At the hybrid DFT (HSE06) level, Ti vacancy in TiSi2O6 [C2/c] shows a (+1/+2) defect level above the top of the valence band of 0.40 eV, a (+1/+2) defect level below the bottom of the conduction band of 4.81 eV, a (−2/−1) defect level above the top of the valence band of 3.74 eV, a (−2/−1) defect level below the bottom of the conduction band of 1.48 eV, a (−4/−2) defect level above the top of the valence band of 3.95 eV and a (−4/−2) defect level below the bottom of the conduction band of 1.26 eV. At the a learned potential level, amorphous germanium-silicon-tellurium (21 at.% Ge, 5 at.% Si and 74 at.% Te) shows a mass density (ρ) of 5.185 g/cm^3, a number density of atoms of 28.110 atoms/nm³ and an average coordination of 2.638. At the r2SCAN+U level, CuMgO4V [Cmcm] shows an enthalpy of formation of -2.2 eV/atom. According to r2SCAN and r2SCAN+rVV10, 6H-CdI2 [P3m1] has a largest ωLO among the polar modes of 150 cm^-1. At the HSE06+SOC level, electron transport in C6H12MgO14P2 [P-1] shows a Seebeck coefficient (1e+18 cm⁻³ doping, 300 K) of -675 uV/K, a Seebeck coefficient (1e+19 cm⁻³ doping, 300 K) of -476 uV/K, a Seebeck coefficient (1e+20 cm⁻³ doping, 300 K) of -277 uV/K and a Seebeck coefficient (1e+21 cm⁻³ doping, 300 K) of -80 uV/K. At the r2SCAN+rVV10 level, AgF6PSe3 [C2/m] shows an average Bader volume of Ag of 20.4 Å3, an average Bader volume of P of 2.1 Å3, an average Bader volume of Se of 24.7 Å3 and an average Bader volume of F of 13.5 Å3. According to DFT-PBEsol, BO4Sb [F-43m] (remark: doubtful: two programs disagree under PBEsol) has a volume per atom of 18 Å3/atom. According to r2SCAN+U, BaMn2O4 [Pbcm] has a calculated density of 5.55 g/cm^3 and a decomposition energy (negative if stable) of 63 meV atom⁻¹.